| Formula | Space group | experiment | Functional | Result |
|---|---|---|---|---|
| CaNiZn | Pnma | - | r²SCAN | energy above hull 35 meV/atom; cohesive energy 2.94 eV/atom; states at Fermi level 0.44 per eV per atom; unenhanced Sommerfeld coefficient 3.12 mJ/(mol K²); density 5.00 g/cm³ |
| EuSe₃Zr | Pnma | - | r²SCAN | energy above hull 8 meV/atom; cohesive energy 4.96 eV/atom; states at Fermi level 0.43 per eV per atom; unenhanced Sommerfeld coefficient 5.05 mJ/(mol K²); density 6.29 g/cm³ |
| Zr3AuN | Pm-3m | - | r²SCAN | energy above hull 79 meV/atom; cohesive energy 6.13 eV/atom; states at Fermi level 0.56 per eV per atom; unenhanced Sommerfeld coefficient 6.65 mJ/(mol K²); density 9.16 g/cm³; formation energy with spin-orbit coupling -1.089 eV/atom |
| ordered Ba₀.₁₂₅Sr₀.₈₇₅ | Fm-3m | - | r²SCAN | energy above hull 0.0 meV/atom; cohesive energy 1.83 eV/atom; states at Fermi level 0.87 per eV per atom; unenhanced Sommerfeld coefficient 2.06 mJ/(mol K²); density 2.66 g/cm³ |
| Mo₄TaTi₂W₂ | C2/m | - | r²SCAN | energy above hull 32 meV/atom; cohesive energy 6.31 eV/atom; states at Fermi level 0.71 per eV per atom; unenhanced Sommerfeld coefficient 15.12 mJ/(mol K²); density 11.88 g/cm³; formation energy with spin-orbit coupling -0.112 eV/atom |
| LaSc8 | I4/mmm | - | r²SCAN | energy above hull 99 meV/atom; cohesive energy 3.92 eV/atom; states at Fermi level 1.16 per eV per atom; unenhanced Sommerfeld coefficient 24.48 mJ/(mol K²); density 3.49 g/cm³ |
| FeAuSb4 | P21/c | - | r²SCAN | energy above hull 54 meV/atom; cohesive energy 3.02 eV/atom; states at Fermi level 0.40 per eV per atom; unenhanced Sommerfeld coefficient 5.70 mJ/(mol K²); density 8.85 g/cm³; formation energy with spin-orbit coupling 0.017 eV/atom |
| Ba2RuZn4 | I4/mmm | - | r²SCAN | energy above hull 79 meV/atom; cohesive energy 2.44 eV/atom; states at Fermi level 0.72 per eV per atom; unenhanced Sommerfeld coefficient 11.83 mJ/(mol K²); density 5.23 g/cm³ |
| C₃Nb₄V₂Zn₃ | C2/c | - | r²SCAN | energy above hull 74 meV/atom; cohesive energy 5.63 eV/atom; states at Fermi level 0.37 per eV per atom; unenhanced Sommerfeld coefficient 10.6 mJ/(mol K²); density 7.23 g/cm³ |
| BiIn₄Sn₂ | R-3m | - | r²SCAN | energy above hull 132 meV/atom; cohesive energy 2.52 eV/atom; states at Fermi level 0.45 per eV per atom; unenhanced Sommerfeld coefficient 7.42 mJ/(mol K²); density 7.77 g/cm³; formation energy with spin-orbit coupling 0.107 eV/atom |
| BCFeZr | P4/nmm | - | r²SCAN | energy above hull 90 meV/atom; cohesive energy 6.62 eV/atom; states at Fermi level 0.23 per eV per atom; unenhanced Sommerfeld coefficient 2.20 mJ/(mol K²); density 6.51 g/cm³ |
| rutile chromium dioxide (CrO2) | - | Sommerfeld coefficient 2.499 mJ/(mol K²) (fit including T^3/2 magnon term, specific heat), density 4.8 g/cm³ (powder) | r²SCAN+U | energy above hull 0.0 meV/atom; states at Fermi level 0.14 per eV per atom; unenhanced Sommerfeld coefficient 0.96 mJ/(mol K²); density 4.90 g/cm³ |
| LaPd₅Sn₂ | Immm | - | r²SCAN | energy above hull 79 meV/atom; cohesive energy 4.52 eV/atom; states at Fermi level 0.49 per eV per atom; unenhanced Sommerfeld coefficient 9.20 mJ/(mol K²); density 9.55 g/cm³; formation energy with spin-orbit coupling -0.644 eV/atom |
| Ba₂Br₂CuS₂ | I4/mmm | - | r²SCAN+rVV10 | energy above hull 4 meV/atom; cohesive energy 4.41 eV/atom; states at Fermi level 0.16 per eV per atom; unenhanced Sommerfeld coefficient 2.73 mJ/(mol K²); density 4.94 g/cm³ |
| Pd₃Rh₂ | R-3m | - | r²SCAN | energy above hull 33 meV/atom; cohesive energy 4.60 eV/atom; states at Fermi level 1.64 per eV per atom; unenhanced Sommerfeld coefficient 19.35 mJ/(mol K²); density 12.09 g/cm³ |
| ordered Hf₀.₅Ti₀.₅Zn₃ | P-6m2 | - | r²SCAN | energy above hull 28 meV/atom; cohesive energy 2.70 eV/atom; states at Fermi level 0.51 per eV per atom; unenhanced Sommerfeld coefficient 4.80 mJ/(mol K²); density 8.51 g/cm³; formation energy with spin-orbit coupling -0.215 eV/atom |
| HfIn₅Pd₆ | Cmmm | - | r²SCAN | energy above hull 37 meV/atom; cohesive energy 4.20 eV/atom; states at Fermi level 0.32 per eV per atom; unenhanced Sommerfeld coefficient 9.0 mJ/(mol K²); density 10.98 g/cm³; formation energy with spin-orbit coupling -0.615 eV/atom |
| La₃RhTe₂ | I4/mmm | - | r²SCAN+rVV10 | energy above hull 61 meV/atom; cohesive energy 5.35 eV/atom; states at Fermi level 0.68 per eV per atom; unenhanced Sommerfeld coefficient 9.60 mJ/(mol K²); density 6.73 g/cm³; formation energy with spin-orbit coupling -1.422 eV/atom |
| Al₂Fe₉Y | P4/mbm | - | r²SCAN | energy above hull 78 meV/atom; cohesive energy 4.51 eV/atom; states at Fermi level 0.68 per eV per atom; unenhanced Sommerfeld coefficient 19.3 mJ/(mol K²); density 6.43 g/cm³ |
| CoMn₂V₈ | C2/m | - | r²SCAN | energy above hull 43 meV/atom; cohesive energy 4.51 eV/atom; states at Fermi level 0.67 per eV per atom; unenhanced Sommerfeld coefficient 17.4 mJ/(mol K²); density 7.06 g/cm³ |
| Ag₃Mg₄Ni | P4/mmm | - | r²SCAN | energy above hull 29 meV/atom; cohesive energy 2.68 eV/atom; states at Fermi level 0.35 per eV per atom; unenhanced Sommerfeld coefficient 6.64 mJ/(mol K²); density 5.88 g/cm³ |
| ordered RhGa₀.₅Al₀.₅ | P4/mmm | - | r²SCAN | energy above hull 2 meV/atom; cohesive energy 5.27 eV/atom; states at Fermi level 0.27 per eV per atom; unenhanced Sommerfeld coefficient 1.26 mJ/(mol K²); density 9.41 g/cm³ |
| InIrSn₃ | Pmma | - | r²SCAN | energy above hull 116 meV/atom; cohesive energy 3.98 eV/atom; states at Fermi level 0.44 per eV per atom; unenhanced Sommerfeld coefficient 5.15 mJ/(mol K²); density 9.01 g/cm³; formation energy with spin-orbit coupling -0.109 eV/atom |
| AuPd₈Sc₂ | C2/m | - | r²SCAN | energy above hull 87 meV/atom; cohesive energy 4.61 eV/atom; states at Fermi level 0.36 per eV per atom; unenhanced Sommerfeld coefficient 9.2 mJ/(mol K²); density 10.79 g/cm³; formation energy with spin-orbit coupling -0.582 eV/atom |
| Ba₂Ga₂In | C2/c | - | r²SCAN | energy above hull 98 meV/atom; cohesive energy 2.91 eV/atom; states at Fermi level 0.61 per eV per atom; unenhanced Sommerfeld coefficient 7.15 mJ/(mol K²); density 5.47 g/cm³ |
| Co₂RhV₂ | P4/mbm | - | r²SCAN | energy above hull 107 meV/atom; cohesive energy 4.98 eV/atom; states at Fermi level 0.66 per eV per atom; unenhanced Sommerfeld coefficient 7.75 mJ/(mol K²); density 8.90 g/cm³ |
| PrTi2Al20 | Fd-3m | Sommerfeld coefficient 100 mJ/(mol K²) (CeCr2Al20 type, single crystal, approximate, 4f part after subtracting La analogue, 2-10 K above quadrupole order, relaxation calorimetry) | r²SCAN | energy above hull 1 meV/atom; states at Fermi level 0.31 per eV per atom; unenhanced Sommerfeld coefficient 16.8 mJ/(mol K²); density 3.29 g/cm³ |
| Ni₇Sn | P-6m2 | - | r²SCAN | energy above hull 85 meV/atom; cohesive energy 4.46 eV/atom; states at Fermi level 1.19 per eV per atom; unenhanced Sommerfeld coefficient 22.48 mJ/(mol K²); density 9.45 g/cm³; formation energy with spin-orbit coupling 0.018 eV/atom |
| Mn₄TaV | F-43m | - | r²SCAN | energy above hull 148 meV/atom; cohesive energy 4.23 eV/atom; states at Fermi level 0.66 per eV per atom; unenhanced Sommerfeld coefficient 9.36 mJ/(mol K²); density 9.24 g/cm³; formation energy with spin-orbit coupling 0.022 eV/atom |
| GeRhTe₄ | C2/m | - | r²SCAN+rVV10 | energy above hull 32 meV/atom; cohesive energy 3.56 eV/atom; states at Fermi level 0.44 per eV per atom; unenhanced Sommerfeld coefficient 6.24 mJ/(mol K²); density 7.43 g/cm³; formation energy with spin-orbit coupling -0.243 eV/atom |
| Ba₂GaSn₄ | P2₁/m | - | r²SCAN | energy above hull 89 meV/atom; cohesive energy 3.37 eV/atom; states at Fermi level 0.27 per eV per atom; unenhanced Sommerfeld coefficient 4.48 mJ/(mol K²); density 5.63 g/cm³; formation energy with spin-orbit coupling -0.526 eV/atom |
| AgPd₃Sr₆ | P2₁/m | - | r²SCAN | energy above hull 56 meV/atom; cohesive energy 3.00 eV/atom; states at Fermi level 0.47 per eV per atom; unenhanced Sommerfeld coefficient 11.0 mJ/(mol K²); density 4.57 g/cm³ |